| Crystal | Symmetry | Method | Result |
|---|---|---|---|
| Ga2Se3S2 | Cm | HSE06+D3(BJ) | volume of the unit cell (Z = 2) 310.4 Å³ |
| SnSi7 | R3, No. 146 | PET-OMAD-S (machine-learned potential) | volume of the unit cell (hexagonal axes) 459.4 Å³; number of formula units Z 3; volume per atom 19.14 Å³ |
| In2PSb | R3m, No. 160 | MACE-MPA-0 (machine-learned potential) | unit cell volume (hexagonal axes) 374.4 Å³; number of formula units Z 3 |
| V5ReRu4 | P4/mmm | optB88-vdW | cell volume 137.4 Å³; number of formula units Z 1; volume per atom 13.74 Å³ |